Calculated properties

bond-order (force field) gives cubic TeZn (F-43m) (+0.8% uniaxial strain along [111]) an energy relative to the unstrained cell of 0.370 meV/atom and a uniaxial stress, positive in tension of 0.543 GPa.